Computed values

Within HSE, orthorhombic CaZrO3 is found to have a theoretical Eg^dir of 5.68 eV, a ρ_calc of 4.64 g/cm^3 and an energy above the convex hull of competing phases of -20 meV atom⁻¹. When it is measured, the density is 4.621 g/cm³ (perovskite type, X-ray cell volume).

TiV5C4 (C2/m) was studied in r²SCAN (remark: the magnetic order is undecided), where its maximum local magnetic moment equals 0.10 Bohr magnetons, its saturation magnetisation μ_0M_s equals 0.04 T, its unsigned degree of spin polarisation at EF equals 8 % and its lowest energy among non-FM spin configurations, referenced to FM equals 1 meV per magnetic atom.

Within r²SCAN, LaRh2Si2 (I4/mmm) is found to have a mean La on-site force constant of 115 N/m, a mean Rh on-site force constant of 205 N/m and a mean Si on-site force constant of 156 N/m.

La2TiPt4Ge3 (P-4m2) was studied in r²SCAN, where its plasma frequency ωp equals 2.84 eV, its root-mean-square Fermi velocity equals 3.12 ×10⁵ m/s, its bulk resistivity × electron mean free path equals 21.6 ×10⁻¹⁶ Ω m², its smallest principal plasma frequency equals 1.38 eV, its maximum plasma frequency equals 3.34 eV and its product of resistivity and electron mean free path along the most favourable axis equals 15.9 ×10⁻¹⁶ Ω m².

Within r2SCAN+rVV10, a film of Nb3Au(111) [Pm-3n] on Cu(111) [Fm-3m], coincidence cell 2 is found to have a work of separation (WoS) of 3.44 J/m^2, a shortest distance across the interface of 2.46 Å and a contact potential of -0.927 eV.

Within r²SCAN, the (010) face of GaAl3N4 (Pmn21) (outermost layer GaAlN2, subsurface Al2N2, from the bulk band edges) is found to have a valence band maximum below the vacuum level of 6.23 eV.

Within r²SCAN, Na3AgS2 (Ibam) is found to have a wavenumber of the most intense infrared band of 229 cm-1, an infrared intensity IIR of the strongest IR-active phonon of 285 km/mol, a total integrated IR intensity of 1005 km/mol and a largest ωLO among the polar modes of 339 cm-1.

A-site-ordered perovskite YMn3Al4O12 was studied in r2SCAN+U, where its rate of change of the band gap with pressure equals 14.6 meV/GPa, its theoretical V(dE_g/dV) equals -3.35 eV, its theoretical rate of change of the minimum vertical gap with the natural logarithm of volume equals -3.30 eV, its d ln M/d ln V equals 0.26 and its hydrostatic bulk modulus equals 229 GPa.